DFT results

SnGe8As (P-3m1) by r2SCAN+rVV10 => net spin moment 0.00 μB per atom
TlCrGeS3 (P21/m) by r²SCAN => N_V (300 K) 1.6e+19 cm^-3, spacing between the uppermost valence band and the next one of like spin 0.84 eV, energy distance to the opposite-spin VBM 0.17 eV
IrNbTa6 (Cmmm) by r²SCAN (remark: metallic, and in good metals electrons carry most of the heat) => ratio of bulk modulus to shear modulus 3.82, longitudinal sound velocity 4.24 km/s, transverse elastic wave velocity v_t 1.87 km/s, average sound velocity 2.11 km/s, characteristic Debye temperature Θ 243 K, amorphous limit of the lattice thermal conductivity 0.66 W m-1 K-1
orthorhombic bismuth tantalate, tantalum antisite on the bismuth site (TaBi) by r2SCAN with HSE06 band edges => (−/2−) double acceptor level above the valence band 3.69 eV, (−/2−) double acceptor level below the conduction band 0.76 eV